Calculated properties

Compound; Space group; Functional; Remark; Result
GaFe3O6; R3; DFT (PBE); -; magnetic moment per formula unit 7.0 μB
MgGaOBr2F; P-1; r2SCAN+rVV10; -; magnetic moment 0.00 μB per formula unit
MnFeNi6; P4/mmm; r2SCAN meta-GGA; -; total spin moment 10.71 μB/formula unit
MnAuSb (manganese gold antimonide); No. 216; revPBE; not the ground state; net moment 4.72 μB/formula unit
Cd4Te3Se; Pmm2; r2SCAN+rVV10; -; total magnetic moment per formula unit 0.00 μB
Zn3ZrS5 (zinc zirconium sulfide); No. 51; r2SCAN+rVV10; -; magnetic moment per formula unit 0.00 μB
KCuNi2O6; Cmcm; r2SCAN meta-GGA; the magnetic order is undecided; total spin moment per formula unit 2.0 μB
intermetallic LiNiZnGa; No. 216; r2SCAN meta-GGA; -; total spin moment 0.00 μB/formula unit
NiZnSn2O6 (nickel zinc tin oxide); No. 146; DFT-LDA; another spin order may be lower; magnetic moment 2.00 μB per formula unit
V9S16 (vanadium sulfide); No. 6; r2SCAN meta-GGA; the magnetic order is undecided; magnetic moment 0.00 μB per formula unit
Ni2RuSi3 (nickel ruthenium silicide); No. 25; r2SCAN meta-GGA; the magnetic order is undecided; magnetic moment per formula unit 0.22 μB
Y16GeC7S8; No. 2; HSE06 hybrid DFT; -; total spin moment 0.00 μB/formula unit
Rb2CuCl2F4; No. 139; r2SCAN meta-GGA; -; net magnetic moment 0.00 μB/formula unit
PtAuZn2; P4/mmm; r2SCAN meta-GGA; -; total magnetic moment per formula unit 0.00 μB
CoMnVO4 (cobalt manganese vanadium oxide); No. 8; r2SCAN+U; -; net moment m per formula unit 6.00 μB
Cu4MnTe2Se2; No. 5; TM; another spin order may be lower; magnetic moment 3.17 μB per formula unit
Sr2Fe2MnCoSi4; No. 21; PBEsol+SOC; another spin order may be lower; net moment m per formula unit 1.76 μB
intermetallic LiTc2Rh3; No. 187; r2SCAN meta-GGA; -; total spin moment 0.00 μB per formula unit
intermetallic LaMgPtIn3; No. 63; r2SCAN meta-GGA; -; magnetic moment per formula unit 0.00 μB
VMoS2Se2; No. 187; DFT (PBE); -; magnetic moment 0.89 μB/formula unit
intermetallic Ru5Ir6Co; No. 71; DFT (PBEsol); other calculations of this phase find no net moment; magnetic moment 0.87 μB per formula unit
intermetallic Ti4CoPd; No. 123; r2SCAN meta-GGA; -; magnetic moment 0.58 μB per formula unit
LaCrF6; Fm-3m; optPBE-vdW; other calculations of this phase find no net moment; net moment m per formula unit 3.00 μB
PdAs2S4; P3; r2SCAN+rVV10; -; total spin moment per formula unit 0.00 μB
LiCrBr4 (lithium chromium bromide); No. 82; HSE06 hybrid DFT; -; magnetic moment 0.00 μB per formula unit
Ir5Co; P4/mmm; HISS; another spin order may be lower; net moment m per formula unit 2.39 μB
KV3O6 (potassium vanadium oxide); No. 2; r2SCAN+U; the magnetic order is undecided; total magnetic moment 4.0 μB per formula unit
intermetallic TiNb2Fe6Sn3; No. 71; r2SCAN meta-GGA; -; magnetic moment per formula unit 0.00 μB
intermetallic Hf3CuBe5; No. 36; r2SCAN meta-GGA; -; total magnetic moment 0.00 μB/formula unit
Rb2AgBiCl6; Fm-3m; HSE06+D3; -; magnetic moment per formula unit 0.00 μB
intermetallic Pt3Au; No. 166; r2SCAN meta-GGA; the magnetic order is undecided; net moment m per formula unit 0.30 μB
KSnSb (potassium tin antimonide); No. 186; r2SCAN+rVV10; -; net magnetic moment 0.00 μB per formula unit